| Formula | Symmetry | System | Theory | Result |
|---|---|---|---|---|
| trigonal Pt2S6Sn | P-31m, #162 | - | r2SCAN+rVV10 | density ρ 6.15 g cm⁻³; energy above the lowest-energy combination of other phases -5 meV/atom; atomization energy per atom 4.29 eV per atom |
| monoclinic Hf2MgNi9 | C2/m, #12 | - | DFT-PBEsol | density of electronic states g(E) within roughly 0.4 eV on either side of the Fermi level 1.054 states/eV per atom; spin polarization near the Fermi level -5.88 %; largest single-site spin moment (m_max) 0.108 μB |
| monoclinic Al2Fe3Nb | C2/m, #12 | - | DFT-HSE06 | calculated E_gap 0.0 eV |
| monoclinic Ca3Ga4Mg7 | C2/m, #12 | - | DFT-r2SCAN | optical dielectric constant (real part, 633 nm) -8.4; imaginary part of the dielectric function at 633 nm 19 |
| monoclinic NaO4V2 | C2/c, #15 | - | r2SCANh | spin moment per V atom 1.15 μB |
| orthorhombic AuBa2Cu3 | Fmmm, #69 | - | DFT-r2SCAN | width of the photon-energy range with hyperbolic dispersion 0.00 eV; mean ε2 over 800–2500 nm (interband only, no Drude term) 22 |
| NiAs-type niobium(II) sulfide | - | - | vdW-DF3-opt1 | density of electronic states g(E) within roughly 0.2 eV on either side of the Fermi level 0.684 states/eV per atom; mean Fermi speed 5.297 10⁵ m/s |
| trigonal CdSe2Zn | P3m1, #156 | electron transport | HSE06 + SOC | Seebeck coefficient at 900 K and a carrier concentration of 1e+18 cm⁻³ -376 uV/K; Seebeck coefficient at 900 K and a carrier concentration of 1e+19 cm⁻³ -190 uV/K; Seebeck coefficient at 900 K and a carrier concentration of 1e+20 cm⁻³ -64 uV/K |